DFT results

1. non-crystalline Ta22.6La5.8Si2.1O69.5: r²SCAN+rVV10 (remark: a learned potential made the glass) electronic contribution to the dielectric constant 4.17, total static dielectric constant 19.1
2. ScMg5In2 in Amm2: r2SCAN mean Sc Bader volume 15.4 Å3, mean Mg Bader volume 11.3 Å3, mean In Bader volume 52.5 Å3
3. BaZnSnS4 in Fdd2: r²SCAN and r²SCAN+rVV10 (remark: signs depend on the cell's orientation) ionic part of the EO coefficient r42 -0.68 pm/V, ionic part of the EO coefficient r23 0.15 pm/V, ionic part of the EO coefficient r33 0.11 pm/V, ionic part of the EO coefficient r13 0.10 pm/V, ionic part of the EO coefficient r51 0.14 pm/V
4. tin monosulfide (SnS) in No. 19: r²SCAN + spin-orbit coupling valence-band spin splitting 4 meV, spin-splitting energy ΔE (CB) 61 meV
5. AcTcO4F2 in P1: r2SCAN Ac-site V_zz 38.2 ×10²¹ V/m², η_Q(Ac) 0.95, Tc-site V_zz 2.47 ×10²¹ V/m², η_Q(Tc) 0.80, abs(C_Q) for Tc 7.70 MHz, max. NQR freq. (Tc) 1.21 MHz
6. Ba3Au2Al4 in No. 12: r2SCAN mean Ba Bader volume 29.9 Å3, mean Au Bader volume 39.6 Å3, mean Al Bader volume 22.6 Å3
7. Hf2Ti3Sb2 in C2/m: r2SCAN (remark: metallic, and in good metals electrons carry most of the heat) B/G 1.86, longitudinal wave speed c_L 4.63 km s⁻¹, v_t 2.59 km s⁻¹, average sound velocity 2.88 km s⁻¹, characteristic Debye temperature Θ 314 K, κ_min 0.73 W/m-K
8. Ru2Ir3 in R-3m: r2SCAN atomic volume 13.9 Å³ per atom
9. C8H6N6NiZn in No. 15: r²SCAN+rVV10 ΔE_hull 272 meV/atom, cohesive energy per atom 4.96 eV per atom, theoretical density 1.81 g/cc
10. RbTlSnTe2 in C2/m: r²SCAN+rVV10 distance between the nearest tin and tellurium atoms 2.81 Å, distance between the nearest thallium and tellurium atoms 3.24 Å, distance between the nearest rubidium and tellurium atoms 3.58 Å
11. CaGa4O7 in C2/c, holes: HSE06 + spin-orbit coupling 300 K Seebeck coefficient when doped to 1e+18 carriers per cubic centimeter 686 uV/K, 300 K Seebeck coefficient when doped to 1e+19 carriers per cubic centimeter 488 uV/K, 300 K Seebeck coefficient when doped to 1e+20 carriers per cubic centimeter 289 uV/K, 300 K Seebeck coefficient when doped to 1e+21 carriers per cubic centimeter 82 uV/K
12. YRuIr2B in No. 123: r2SCAN E_form -0.63 eV per atom
13. TlMnMoF6 in No. 163: r²SCAN+U onset of opposite-spin states below the top of the valence band 1.63 eV, spin splitting between the conduction band edges 0.31 eV
14. Rh2InSn in No. 123: r2SCAN plasma frequency ω_p 5.83 eV, root-mean-square Fermi velocity 7.03 ×10⁵ m/s, product of resistivity and mean free path 11.2 ×10⁻¹⁶ Ω m², minimum plasma frequency 4.89 eV, Drude plasma energy (maximum over directions) 7.37 eV, ρ × λ (best axis) 7.36 ×10⁻¹⁶ Ω m²
15. TlRhCrO6 in No. 149: BLYP (remark: doubtful) DOS near E_F (about ±0.2 eV) 0.495 states/eV per atom, largest on-site spin moment 1.335 μ_B
16. hexagonal close-packed zinc: r2SCAN SC transition temperature (mu star = 0.10) 0.92 K, SC transition temperature (mu star = 0.16) 0.21 K
17. pavonite (AgBi3S5), electrons: r²SCAN + spin-orbit coupling (remark: The undoped crystal's own electrons and holes change the coefficient by 10 μV/K or more up to 10¹⁹ per cm³ at 600 K and up to 10¹⁹ at 900 K, and the second set's often at heavier doping and lower temperature too. Those values hang on the gap, and on giving electrons and holes the same relaxation time. r2SCAN usually makes a gap too narrow) 300 K Seebeck coefficient when doped to 1e+18 carriers per cubic centimeter -430 uV/K, 300 K Seebeck coefficient when doped to 1e+19 carriers per cubic centimeter -239 uV/K, 300 K Seebeck coefficient when doped to 1e+20 carriers per cubic centimeter -86 uV/K, 300 K Seebeck coefficient when doped to 1e+21 carriers per cubic centimeter -13 uV/K
18. Ti8ON7 in No. 225, T/K = 600: r2SCAN (remark: metallic, and in good metals electrons carry most of the heat; by r2SCAN, their part is 23 W/(m K) at 300 K; the lattice part leaves out scattering by electrons, so may be too high) κ_lat 17 W/m-K, isotopically pure lattice thermal conductivity 17 W/m-K, phonon thermal conductivity for a grain size of 100 nm 9.3 W/m-K, lattice component of thermal diffusivity 4.2 mm²/s, heat capacity at constant volume (C_v) 4.00 MJ/(m³ K), C_v-weighted anharmonic phonon linewidth as % of frequency 3.1
19. ScHfP2 in No. 141: PET-OMAD-S (machine-learned potential) lowest zone-center optical phonon frequency (negative if imaginary) 87.57 cm^-1
20. Y2IrSn in No. 123: r2SCAN unscreened plasma energy of the conduction electrons 4.93 eV, smallest principal Drude plasma energy ħω_p 4.46 eV, lowest plasmon energy 12.76 eV, LSPR quality factor −ε′/ε″ (λ = 633 nm) 0.14, solar-weighted absorptance of an optically thick sample 42 %, T_lum (film thickness 10 nm) 27 %
21. YScPd2 in No. 123: r2SCAN mean Bader effective charge Q_B of Y 1.63 e, mean Bader effective charge Q_B of Sc 1.60 e, mean Bader effective charge Q_B of Pd -1.62 e
22. MgSnPAs in No. 24: PET-MAD-S 1.6 (machine-learned potential) lowest zone-center optical phonon frequency (negative if imaginary) 77.25 cm^-1
23. Ti5C4O in No. 12: r2SCAN mean Bader effective charge Q_B of Ti 1.80 e, mean Bader effective charge Q_B of C -1.89 e, mean Bader effective charge Q_B of O -1.42 e
24. CaPt2Zn3 in No. 191: r2SCAN CIELAB lightness L* 85, a* value 1, b* value 14, CIELAB chroma C* 14
25. Rb2LuSi4O10F in No. 11: r2SCAN m_h* along b 18 m0
26. Pt2Se3 in No. 166: r²SCAN+rVV10 atomic volume 20.2 Å³ per atom
27. non-crystalline B14.8Si14.5Ca9.8O60.9: r²SCAN+rVV10 (remark: a learned potential made the glass) density (d) 2.414 g/cc, E-modulus 48.627 GPa, average cation coordination number 4.177, avg. bond length 1.837 Å, energy of formation ΔE_f -2.915 eV per atom
28. CaO (001) (rock salt type) with an Ag (111) overlayer: r²SCAN+rVV10 (remark: this method failed a lab check: a work of adhesion's change between two substrates) work of separation 0.740 J/m2, interfacial work of adhesion (bounded above by 2γ of the metal) 0.739 J/m2, equilibrium contact angle 114 degrees
29. VN (100) [Fm-3m] deposited on Pt2Si3 (0001) [P6_3/mmc]: r²SCAN+rVV10 work of separation 1.54 J/m2, minimum distance across the interface d_min 1.83 Å, work function of the film minus that of the substrate -0.65 eV
30. Li2SrGeSe4 in No. 121: SCAN calculated min. direct gap 1.642 eV
31. HfO2 (100) [Pca2_1] deposited on SrO2 (001) [I4/mmm]: r²SCAN+rVV10 work of separation 1.09 J/m2, minimum distance across the interface d_min 2.41 Å, interfacial dipole energy 1.30 eV
32. TmRh3C in No. 221, electrons: HSE06 900 K Seebeck coefficient when doped to 1e+18 carriers per cubic centimeter 9 uV/K, 900 K Seebeck coefficient when doped to 1e+19 carriers per cubic centimeter 8 uV/K, 900 K Seebeck coefficient when doped to 1e+20 carriers per cubic centimeter 3 uV/K, 900 K Seebeck coefficient when doped to 1e+21 carriers per cubic centimeter -28 uV/K